DFT results

* cubic K3U4O12 (Im-3m, no. 229): r2SCAN meta-GGA unit cell volume 619.4 Å³, number of formula units Z 2
* orthorhombic IrCo6 (Cmcm, no. 63): PET-OMat-S (machine-learned potential) unit-cell volume 343.8 Å³, number of atoms in the cell 28, volume per atom 12.28 Å³
* tetragonal V4ZrC4 (I4/m, no. 87): PET-MAD-S 1.6 (machine-learned potential) volume of the conventional unit cell (Z = 2) 192.3 Å³
* Mn3Pt2Ni5 (Pmmm): DFT (PBEsol) conventional cell volume (Z = 1) 120.7 Å³
* cubic NiCuAl2 (Fm-3m, no. 225): EAM (force field) volume of the unit cell (16 atoms) 218.5 Å³, volume per atom 13.66 Å³
* orthorhombic GeCu2O4 (Fddd, no. 70): CHGNet 0.3.0 (machine-learned potential) volume of the conventional unit cell (Z = 8) 630.4 Å³, volume per atom 11.26 Å³
* beta-In2Se3 (R-3m, no. 166): DFT-LDA unit cell volume (hexagonal axes) 357.8 Å³, number of formula units Z 3, volume per atom 23.85 Å³
* monoclinic MoRuCo (P2_1/m, no. 11): MACE-MPA-0 (machine-learned potential) cell volume 79.70 Å³, number of formula units Z 2
* tetragonal Zr2TaIr (P4_2/mmc, no. 131): r2SCAN+rVV10+SOC unit cell volume 147.8 Å³, number of atoms in the cell 8
* orthorhombic InGa3AlAs5 (Imm2, no. 44): PET-OMat-S (machine-learned potential) volume of the unit cell (20 atoms) 497.4 Å³, volume per atom 24.87 Å³
* orthorhombic MgCuAs2 (Fmmm, no. 69): r2SCAN meta-GGA unit cell volume 577.3 Å³, number of atoms in the cell 32
* AlOF (Pmmn): r2SCAN meta-GGA cell volume V (Z = 2) 60.60 Å³